Ag1 Bi2 Li1 O4 in Iba2, #45
functional: optB86b-vdW
unit cell volume (32 atoms): 476.8 Å³

SrAg2 in C2/m
functional: DFT-PBEsol
unit cell volume: 294.2 Å³
number of atoms in the cell: 12

Pd in Fm-3m, #225
functional: PBE+SOC
unit cell volume: 60.98 Å³
number of atoms in the cell: 4

Cl3 Cs1 In1 in Pm-3m, #221
functional: optB86b-vdW
unit cell volume: 156.9 Å³
number of formula units Z: 1
volume per atom: 31.37 Å³